First-principles data

* ordered Cs$_{0.8}$Rb$_{0.2}$I (Immm, #71): r²SCAN shifted to the HSE06 gap+SOC direct absorption edge (α = 1 μm⁻¹) 4.68 eV, calculated offset of the absorption onset above the band gap 0.03 eV, direct absorption edge (α = 10 μm⁻¹) 5.25 eV, direct absorption coefficient at 589 nm 0.00 per μm, limiting efficiency of a 0.5-micrometre-thick solar cell based on the direct absorption spectrum 0.0 %
* Cd$_2$(BO$_3$)F (Pnma, #62): r²SCAN shifted to the HSE06 gap direct absorption edge (α = 1 μm⁻¹) 4.57 eV, calculated offset of the absorption onset above the band gap 1.07 eV, direct absorption edge (α = 10 μm⁻¹) 5.74 eV, direct absorption coefficient at 589 nm 0.00 per μm, limiting efficiency of a 0.5-micrometre-thick solar cell based on the direct absorption spectrum 0.0 %
* Tl$_3$Ca$_2$HgF$_9$ (P$\bar{3}$m1, #164): r²SCAN shifted to the HSE06 gap direct absorption edge (α = 1 μm⁻¹) 5.31 eV, calculated offset of the absorption onset above the band gap 0.15 eV, direct absorption edge (α = 10 μm⁻¹) 5.43 eV, direct absorption coefficient at 589 nm 0.00 per μm, limiting efficiency of a 0.5-micrometre-thick solar cell based on the direct absorption spectrum 0.0 %
* FeNF2 (C2/m): r²SCAN+U+rVV10 shifted to the HSE06 gap direct absorption edge (α = 1 μm⁻¹) 4.85 eV, calculated offset of the absorption onset above the band gap 0.82 eV, direct absorption edge (α = 10 μm⁻¹) 8.29 eV, direct absorption coefficient at 589 nm 0.00 per μm, limiting efficiency of a 0.5-micrometre-thick solar cell based on the direct absorption spectrum 0.0 %
* BaCo(SO$_4$)$_2$ (P$\bar{1}$, #2): r²SCAN+U shifted to the HSE06 gap direct absorption edge (α = 1 μm⁻¹) 5.54 eV, calculated offset of the absorption onset above the band gap 0.56 eV, direct absorption edge (α = 10 μm⁻¹) 6.18 eV, direct absorption coefficient at 589 nm 0.00 per μm, limiting efficiency of a 0.5-micrometre-thick solar cell based on the direct absorption spectrum 0.0 %
* Rb4MgBr6 (R-3c): r²SCAN+rVV10 shifted to the HSE06 gap direct absorption edge (α = 1 μm⁻¹) 5.31 eV, calculated offset of the absorption onset above the band gap 0.03 eV, direct absorption edge (α = 10 μm⁻¹) 6.16 eV, direct absorption coefficient at 589 nm 0.00 per μm, limiting efficiency of a 0.5-micrometre-thick solar cell based on the direct absorption spectrum 0.0 %
* C$_7$H$_3$BrFNO$_3$ (P2$_1$, #4): r²SCAN+rVV10 shifted to the HSE06 gap direct absorption edge (α = 1 μm⁻¹) 3.56 eV, calculated offset of the absorption onset above the band gap 0.01 eV, direct absorption edge (α = 10 μm⁻¹) 3.79 eV, direct absorption coefficient at 589 nm 0.00 per μm, limiting efficiency of a 0.5-micrometre-thick solar cell based on the direct absorption spectrum 1.0 %
* RbLiDy2O4 (Cmcm): r²SCAN shifted to the HSE06 gap (remark: 4f levels left out) direct absorption edge (α = 1 μm⁻¹) 5.58 eV, calculated offset of the absorption onset above the band gap 0.49 eV, direct absorption edge (α = 10 μm⁻¹) 6.00 eV, direct absorption coefficient at 589 nm 0.00 per μm, limiting efficiency of a 0.5-micrometre-thick solar cell based on the direct absorption spectrum 0.0 %
* Ba$_3$BP$_3$O$_{12}$ (Ibca, #73): r²SCAN shifted to the HSE06 gap direct absorption edge (α = 1 μm⁻¹) 7.56 eV, calculated offset of the absorption onset above the band gap 0.68 eV, direct absorption edge (α = 10 μm⁻¹) 8.29 eV, direct absorption coefficient at 589 nm 0.00 per μm, limiting efficiency of a 0.5-micrometre-thick solar cell based on the direct absorption spectrum 0.0 %
* ethylene glycol (C$_2$H$_6$O$_2$): r²SCAN+rVV10 shifted to the HSE06 gap direct absorption edge (α = 1 μm⁻¹) 7.86 eV, calculated offset of the absorption onset above the band gap 0.43 eV, direct absorption edge (α = 10 μm⁻¹) 8.36 eV, direct absorption coefficient at 589 nm 0.00 per μm, limiting efficiency of a 0.5-micrometre-thick solar cell based on the direct absorption spectrum 0.0 %
* C$_{15}$H$_7$FO$_2$ (P$\bar{1}$, #2): r²SCAN+rVV10 shifted to the HSE06 gap direct absorption edge (α = 1 μm⁻¹) 2.83 eV, calculated offset of the absorption onset above the band gap 0.05 eV, direct absorption edge (α = 10 μm⁻¹) 3.29 eV, direct absorption coefficient at 589 nm 0.00 per μm, limiting efficiency of a 0.5-micrometre-thick solar cell based on the direct absorption spectrum 6.4 %
* potassium metagallate (KGaO$_2$) (Pbca, #61): r²SCAN shifted to the HSE06 gap direct absorption edge (α = 1 μm⁻¹) 5.01 eV, calculated offset of the absorption onset above the band gap 0.03 eV, direct absorption edge (α = 10 μm⁻¹) 5.52 eV, direct absorption coefficient at 589 nm 0.00 per μm, limiting efficiency of a 0.5-micrometre-thick solar cell based on the direct absorption spectrum 0.0 %